{"compound": "Cs2SrF4", "space_group": "I4/mmm, No. 139", "system": "biaxial ε∥ = +0.5%, (001) plane", "method": "DFT-r2SCAN", "lowest optical phonon at the zone centre (negative if imaginary) [cm⁻¹]": 29.13, "mean electronic relative permittivity": 2.152, "long-wavelength refractive index (mean over directions)": 1.467, "birefringence (extraordinary less ordinary index)": 0.015}
{"compound": "BeHgZn2Te4", "space_group": "P-4m2, No. 115", "method": "DFT-HSE06", "lowest optical phonon at the zone centre (negative if imaginary) [cm⁻¹]": 27.40}
{"compound": "Y2NiAg", "space_group": "Amm2, No. 38", "system": "under +2.25% shear between [001] and [100]", "method": "MACE-MPA-0 (machine-learned potential)", "lowest optical phonon at the zone centre (negative if imaginary) [cm⁻¹]": 85.82}
{"compound": "AgSb2Sn", "space_group": "P4mm, No. 99", "method": "PET-OMat-S (machine-learned potential)", "lowest optical phonon at the zone centre (negative if imaginary) [cm⁻¹]": -32.29}
{"compound": "SrIr2Si2", "space_group": "I4/mmm, No. 139", "method": "HSE03", "lowest optical phonon at the zone centre (negative if imaginary) [cm⁻¹]": 133.3}
{"compound": "AgBrCl", "space_group": "P2_1/m, No. 11", "system": "+1% uniaxial strain parallel to [010]", "method": "GFN1-xTB (tight binding)", "remark": "doubtful: it relaxed to a cell whose proportions differ from the given one's by over 8%", "lowest optical phonon at the zone centre (negative if imaginary) [cm⁻¹]": 26.60}
{"compound": "YRuRh2C", "space_group": "P4/mmm, No. 123", "method": "DFT-PBEsol", "lowest optical phonon at the zone centre (negative if imaginary) [cm⁻¹]": 107.9}
{"compound": "YSc3Al4Si4", "space_group": "Cm, No. 8", "method": "SevenNet-0 (machine-learned potential)", "lowest optical phonon at the zone centre (negative if imaginary) [cm⁻¹]": 114.4}
{"compound": "GeSi2", "space_group": "Imma, No. 74", "method": "DFT-r2SCAN", "lowest optical phonon at the zone centre (negative if imaginary) [cm⁻¹]": 109.1, "mean lattice thermal conductivity at 300 K [W/(m K)]": 54.47, "mean lattice thermal conductivity at 300 K with a single isotope of each element [W/(m K)]": 61.72}
{"compound": "PtPd2", "space_group": "P-3m1, No. 164", "system": "biaxial ε∥ = +2%, (0001) plane", "method": "EAM (force field)", "lowest optical phonon at the zone centre (negative if imaginary) [cm⁻¹]": 70.93}
{"compound": "CaZnSn", "space_group": "P6_3mc, No. 186", "method": "DFT-PBEsol", "lowest optical phonon at the zone centre (negative if imaginary) [cm⁻¹]": 89.72}
{"compound": "HfZr2Al", "space_group": "P4/mmm, No. 123", "method": "optPBE-vdW", "lowest optical phonon at the zone centre (negative if imaginary) [cm⁻¹]": 138.2}
{"compound": "ZnV2O6", "space_group": "Amm2", "system": "at 8 GPa", "method": "r2SCAN+D3(BJ)", "lowest optical phonon at the zone centre (negative if imaginary) [cm⁻¹]": -102.7, "mean electronic relative permittivity": 4.065, "long-wavelength refractive index (mean over directions)": 2.016}
{"compound": "BaSnSSe", "space_group": "Pmm2, No. 25", "method": "PET-OMat-S (machine-learned potential)", "lowest optical phonon at the zone centre (negative if imaginary) [cm⁻¹]": -83.75}
{"compound": "AlSb", "system": "under uniaxial strain of +2% in the [110] direction, other dimensions fixed", "method": "PET-MAD-S 1.6 (machine-learned potential)", "lowest optical phonon at the zone centre (negative if imaginary) [cm⁻¹]": 295.5}
{"compound": "Cs2CN2", "space_group": "C2/m, No. 12", "method": "DFT-PBEsol", "lowest optical phonon at the zone centre (negative if imaginary) [cm⁻¹]": 41.22, "mean electronic relative permittivity": 3.253, "long-wavelength refractive index (mean over directions)": 1.804}